Simulation summary

* C6H7N3OS (#2): r²SCAN+rVV10 conventional cell volume (36 atoms) 333.7 Å³
* Zn2PdMg (#225): r²SCAN+rVV10 conventional cell volume 235.4 Å³, number of atoms in the cell 16
* cubic perovskite FeBaO3: BLYP conventional cell volume 65.18 Å³, number of formula units Z 1, volume per atom 13.04 Å³
* Nb3SI4Cl3 (#156): r²SCAN+rVV10 conventional cell volume (11 atoms) 305.0 Å³
* HgBiO2Cl (#166): r²SCAN+rVV10 conventional cell volume (hexagonal axes) 609.3 Å³, number of atoms in the cell 30
* Zn7Se2Te5 (#160): Stillinger-Weber (force field) conventional cell volume (hexagonal axes) 1123 Å³, number of atoms in the cell 42
* MgPo (F-43m): PET-MAD-S 1.6+D3(BJ) (machine-learned potential) conventional cell volume 287.1 Å³, number of formula units Z 4, volume per atom 35.88 Å³
* ZrLa2O2 (#139): AM05 conventional cell volume 242.9 Å³, number of formula units Z 2
* Ca2Sr2Sb2Se (#139): r²SCAN+rVV10 conventional cell volume 483.9 Å³, number of atoms in the cell 14
* ZnAg2SiO4 (#121): DFT (PBEsol) conventional cell volume 202.4 Å³, number of atoms in the cell 16, volume per atom 12.65 Å³
* Nd4Cu2O7 (C2/m): r2SCAN meta-GGA conventional cell volume (26 atoms) 384.8 Å³
* Ir4Zr4Si3Ge (#6): HSE06 hybrid DFT conventional cell volume 192.8 Å³, number of formula units Z 1
* NbRhCo4 (F-43m): DFT-LDA (remark: doubtful) conventional cell volume 275.4 Å³, number of atoms in the cell 24, volume per atom 11.48 Å³
* CuS2C2O6F6 (P-1): r²SCAN+D3(BJ) conventional cell volume 212.5 Å³, number of atoms in the cell 17
* Al5MgSc6 (#65): r2SCAN meta-GGA conventional cell volume (Z = 2) 472.6 Å³
* Nd(OH)3·2H2O (Pnma): r²SCAN+rVV10 conventional cell volume 462.3 Å³, number of atoms in the cell 52, volume per atom 8.890 Å³